According to HSE06, ordered In0.25Ga0.75Sb0.5As0.5 in R3m has a unit cell volume (hexagonal axes) of 655.9 Å³, a number of atoms in the cell of 24 and a volume per atom of 27.33 Å³. At the LDA level, CoIrSi2 in P21 shows a unit cell volume (8 atoms) of 94.40 Å³. According to PBE, PbSi9 in I-4 has a unit cell volume (Z = 2) of 439.7 Å³. At the r2SCAN+D3(BJ) level, MoWTaS6 in Cm shows a unit cell volume of 328.7 Å³, a number of atoms in the cell of 18 and a volume per atom of 18.26 Å³. At the PET-OMat-S (machine-learned potential) level, TaNi in P4/mmm shows a unit cell volume of 28.53 Å³ and a number of formula units Z of 1. According to PBEsol, hexagonal close-packed Ir has a unit cell volume (2 atoms) of 28.29 Å³. At the PET-OMat-S (machine-learned potential) level, ordered CoSi0.5Ge0.5 in Pmc2_1 shows a unit cell volume (8 atoms) of 100.1 Å³. At the PBE level, W3NbTa in I4mm shows a unit cell volume (Z = 2) of 168.4 Å³. According to r²SCAN, FeMn3BaF11 in C2 has a unit cell volume (64 atoms) of 921.6 Å³ and a volume per atom of 14.40 Å³. According to r²SCAN, CrAu5 in Cmmm has a unit cell volume (12 atoms) of 206.3 Å³ and a volume per atom of 17.19 Å³. At the PBEsol level, C40 TaSi2 in P6422 shows a unit cell volume (Z = 3) of 128.9 Å³. According to SevenNet-0 (machine-learned potential), Ir2P5O12 in C2/m has a unit cell volume of 555.9 Å³ and a number of atoms in the cell of 38. According to r²SCAN, Zn3GeAs2S2 in P-4m2 has a unit cell volume of 168.3 Å³, a number of formula units Z of 1 and a volume per atom of 21.04 Å³. According to PBEsol, Nb2Mn in I4/mcm has a unit cell volume (12 atoms) of 186.4 Å³. At the PET-MAD-S 1.6 (machine-learned potential) level, VAlC2 in R3m shows a unit cell volume (hexagonal axes, Z = 3) of 141.2 Å³ and a volume per atom of 11.77 Å³. According to Stillinger-Weber (force field), ordered Zn0.5Cd0.5S0.25Se0.25Te0.5 in Pm has a unit cell volume (16 atoms) of 435.8 Å³.